CsTlSn₂Se₆ [P1] was studied in HSEsol, where its theoretical bandgap energy equals 1.74 eV.
Within DFT (PBE), Al₂B₃N₄P [Imm2] (under +1.12% shear between [001] and [100]) (remark: doubtful) is found to have an ε(0) of 10.9.
β-LiFePO₄ was studied in r2SCAN meta-GGA, where its heat of formation equals -2.21 eV per atom. Experimentally, LiFePO4 (triphylite, Pnma) has a formation enthalpy of -1616 kJ/mol (298 K).
Cs₂CuTaSe₄ [C2] was studied in HSE06 hybrid DFT, where its theoretical E_g (direct) equals 2.91 eV.
Within r2SCAN+D4, YAsPoTe3 [P4mm] is found to have a volume per atom of 29.8 A^3/atom.
Ti₃RhIr₂Bi₃ [Imm2] was studied in HSE06 hybrid DFT, where its theoretical E_g (direct) equals 1.54 eV.
Within r2SCAN meta-GGA, FeVO₃ [C2/m] is found to have a maximum magnetic moment on an individual atom of 3.53 μ_B, a magnetization of 0.69 T, an abs(P(E_F)) of 100 % and a FM stabilisation energy against the most favourable competing order of -51.6 meV per magnetic atom. Experimentally, FeVO3 (phase not stated) has a saturation moment per atom of 0.03 μB (4.2 K, at 11 kG, weak net moment, vibrating coil magnetometer).
cubic SrRuO3 [Pm-3m] (j: 0.2, double counting: following, kelvin: 600) was studied in PBEsol+DMFT at 600 K with J = 0.2 eV, where its magnetic-ion character at the poorer band edge in DMFT, set to 0 if gapless or if a wide band determines the gap equals 0.0 %.